DFT results

Pd4Ag (space group No. 12) | PBEsol (remark: doubtful: it relaxed to a cell whose proportions differ from the given one's by over 8%) | volume of the unit cell 149.3 Å³ | number of atoms in the cell 10